Task: estimate the r2SCAN+U result for the nickel gold fluoride NiAuF4 (P-1).
Answer: ρ 6.99 g/cm³

Experimentally, LiIO3 (P63) has a formation enthalpy of -122.35 kcal/mol (298 K).
Q: What does DFT-r2SCAN give for LiIO3 (P63)?
A: The E_f is -1.0 eV atom⁻¹.

Q: What does DFT (LDA) give for intermetallic AgCuCd2 (P4/mmm)?
A: The electronic density of states near the Fermi level (within about 0.2 eV) is 0.276 states/eV per atom and the average Fermi velocity is 11.91 10⁵ m/s.

Task: estimate the HSE06@PBE result for ordered InSe0.5S0.5 (R3m) (+1.12% [1-100]/[0001] shear strain).
Answer: calculated direct gap E_g,dir 0.936 eV

Task: estimate the derived from perturbation theory for the dielectric response (r2SCAN) result for VNbS4Br4 (C2).
Answer: birefringence in the layer plane 0.126

Task: estimate the DFT-r2SCAN result for Rb6Po2S (P-3m1).
Answer: calculated bandgap energy 1.8 eV

Task: estimate the r2SCANh result for LaScSe3 (Pnma).
Answer: E_f -2.2 eV atom⁻¹

Task: estimate the PBEsol+DMFT at 600 K with a fixed double counting, paramagnetic result for the zirconium iron cobalt antimonide Zr2FeCoSb2 (P-4m2) (double counting: fixed, kelvin: 600).
Answer: paramagnetic DMFT band gap 0.0 eV, DFT+DMFT mass enhancement factor 2.3, Sommerfeld parameter γ per f.u. in dynamical mean-field theory (DMFT) 27.2 mJ/(mol K²), maximum single-axis long-lived local moment of the paramagnetic phase from DMFT 1.0 μ_B and largest instantaneous local magnetic moment along one axis from DMFT 1.89 μ_B